{"compound": "SrBeAsF", "space_group": "P4/nmm", "method": "r²SCAN", "total magnetic moment per formula unit [μB]": 0.00}
{"compound": "ZnTi6N4", "space_group": "Cmcm", "method": "r²SCAN", "total spin moment [μB per formula unit]": 0.00}
{"compound": "iron tetrafluoride (FeF4)", "space_group": "Cmmm, No. 65", "method": "rVV10", "remark": "not the ground state", "net moment [μB/formula unit]": 0.00}
{"compound": "Al2GeO5", "space_group": "Cmcm", "method": "HSE06", "magnetic moment [μB per formula unit]": 0.00}
{"compound": "Sr4Ir2CoPt", "space_group": "Pm", "method": "r²SCAN", "remark": "another spin order may be lower", "total spin moment [μB/formula unit]": 2.04}
{"compound": "InAlN2", "space_group": "Pmc21, No. 26", "method": "HSE06", "net moment [μB per formula unit]": 0.00}
{"compound": "La2Sc2SnSiO", "space_group": "C2/m, No. 12", "method": "r²SCAN", "total spin moment per formula unit [μB]": 1.69}
{"compound": "Mg2Si2As3P", "space_group": "C2, No. 5", "method": "r²SCAN", "magnetic moment [μB per formula unit]": 0.00}
{"compound": "Ag3CdF6", "space_group": "P21/c", "method": "r2SCAN+rVV10", "magnetic moment [μB per formula unit]": 0.00}
{"compound": "lutetium pyrogermanate (Lu2Ge2O7)", "space_group": "C2/m, No. 12", "method": "r²SCAN", "magnetic moment [μB/formula unit]": 0.00}
{"compound": "YScPdCu", "space_group": "P4/nmm, No. 129", "method": "r²SCAN", "magnetic moment [μB/formula unit]": 0.00}
{"compound": "Na3Y(BO3)2", "space_group": "P21/c, No. 14", "method": "r²SCAN", "net magnetic moment per formula unit [μB]": 0.00}